Q: What does r2SCAN give for Cu7GaSi2 [I4/mmm]?
A: The ħω_p is 7.12 eV, the Fermi velocity v$_{F}$ (rms) is 9.63 ×10⁵ m/s, the ρλ is 9.72 ×10⁻¹⁶ Ω m², the lowest free-carrier plasma energy is 4.80 eV, the Drude plasma energy (maximum over directions) is 8.04 eV and the product of bulk resistivity and mean free path (ρ$_{0λ}$) along the optimal axis is 7.66 ×10⁻¹⁶ Ω m².

Q: What does r2SCAN+rVV10 give for Ba1 Rh1 Sb1 [P2$_{1}$3]?
A: The ħω_p is 2.25 eV, the Fermi velocity v$_{F}$ (rms) is 4.81 ×10⁵ m/s and the ρλ is 47.0 ×10⁻¹⁶ Ω m².

Q: What does r2SCAN give for Ca1 In3 Pd4 [P4/mmm]?
A: The ħω_p is 6.55 eV, the Fermi velocity v$_{F}$ (rms) is 8.93 ×10⁵ m/s, the ρλ is 10.5 ×10⁻¹⁶ Ω m², the lowest free-carrier plasma energy is 6.27 eV, the Drude plasma energy (maximum over directions) is 6.68 eV and the product of bulk resistivity and mean free path (ρ$_{0λ}$) along the optimal axis is 10.2 ×10⁻¹⁶ Ω m².

Q: What does r2SCAN give for Au2 Cu5 Zn4 [C2/m]?
A: The ħω_p is 7.65 eV, the Fermi velocity v$_{F}$ (rms) is 10.5 ×10⁵ m/s, the ρλ is 9.21 ×10⁻¹⁶ Ω m², the lowest free-carrier plasma energy is 7.19 eV, the Drude plasma energy (maximum over directions) is 7.96 eV and the product of bulk resistivity and mean free path (ρ$_{0λ}$) along the optimal axis is 8.67 ×10⁻¹⁶ Ω m².